Q: What does r²SCAN give for DyMoO4Cl in No. 12?
A: The shear modulus is 23.1 GPa, the elastic modulus is 63.3 GPa, the Poisson's coefficient ν is 0.37, the crystal density is 4.94 g/cm3, the bulk modulus B is 80.5 GPa and the universal elastic anisotropy index is 6.6.

Task: estimate the r²SCAN result for the (110) surface of Rh2WO6 in No. 136 (top layer 3 O, then Rh4W2O6).
Answer: surface energy per unit area 1.32 J m⁻²

Q: What does r2SCAN+rVV10 give for In2AlNSb2 in No. 156?
A: The electronic DOS in a window of about ±0.2 eV centered on the Fermi energy is 0.166 states/eV per atom.

Task: estimate the r²SCAN result for Ti5Sn2C3 in No. 166.
Answer: DOS at the Fermi level (SOC included) 0.33 per eV per atom

Task: estimate the r2SCAN+rVV10 shifted to the HSE06 gap result for Cs2RbNpBr6 in P21/c.
Answer: absorption threshold for vertical transitions at α = 1 μm⁻¹ 4.87 eV, computed onset–gap separation (E_onset − E_gap) 1.06 eV, absorption threshold for vertical transitions at α = 10 μm⁻¹ 5.06 eV, linear absorption coefficient (direct transitions, 589 nm) 0.00 per μm and η_max of an ideal 0.5 μm thick solar cell (direct transitions only) 0.0 %

Q: What does r²SCAN give for ErPt2Si in No. 62?
A: The shear modulus is 61.2 GPa, the elastic modulus is 163 GPa, the Poisson's coefficient ν is 0.34, the crystal density is 14.2 g/cm3 and the bulk modulus B is 161 GPa.

Task: estimate the r²SCAN result for Na2Si2O5 in P21/c (at 600 K).
Answer: lattice thermal conductivity along the a axis 2.7 W/m·K, b-direction phonon thermal conductivity kph 3.0 W/m·K and κ_lat (c axis) 1.4 W/m·K

Q: What does r2SCAN-L give for MoPt2-type CrNi2?
A: The mean atomic volume is 10.7 Å^3/atom.

Q: What does SOGGA give for NiAs-type AuSn (+1% [11-20] uniaxial strain) (remark: doubtful: the k-mesh, or the interpolation on it, may be too coarse)?
A: The strain energy is 0.003 meV atom⁻¹ and the σ (uniaxial, tension positive) is 0.206 GPa.

Task: estimate the r²SCAN result for the (110) surface of Cr3Al in No. 223 (top layer 2 Cr, then Cr).
Answer: E_vac − EF 3.86 eV

Task: estimate the r2SCAN+rVV10 result for a film of Fm-3m SrS (100) on P-3m1 Hf2N2S (0001).
Answer: work of separation per unit area 0.738 J m⁻², shortest nearest-neighbour distance across the interface 2.68 Å and interface dipole potential -1.92 eV

Task: estimate the PBEsol result for ε-FeSi in No. 198 ((001) in-plane biaxial strain of +2%).
Answer: mean atomic volume 11.0 Å^3/atom

Task: estimate the r²SCAN result for BaSiH6 in R-3m.
Answer: me* in the ab plane 0.29 m_0 and electron effective mass me* along the c direction 0.78 m_0

Task: estimate the r2SCAN+rVV10 with HSE06 band edges result for silver-site strontium (Sr(Ag)) in BaYAgSe3 in No. 63.
Answer: donor level (+1/0) above Ev 2.03 eV and donor level (+1/0) below Ec 0.04 eV

Q: What does r2SCAN+rVV10 and r2SCAN give for ordered In0.75Al0.25Sb in No. 121?
A: The C11 is 71.0 GPa, the C12 is 38.0 GPa, the C13 is 38.1 GPa, the C33 is 70.8 GPa, the C44 is 32.3 GPa and the C66 is 32.3 GPa.

Q: What does r²SCAN give for ordered Hf0.5Ti0.5Pd2Al in No. 187?
A: The basal-plane resistivity due to electron-phonon scattering at 300 K is 25.46 μΩ cm, the phonon-limited resistivity along the c axis at 300 K is 51.88 μΩ cm, the electron-phonon coupling constant λ is 0.470 and the electron mean free path λ (300 K) is 4.635 nm.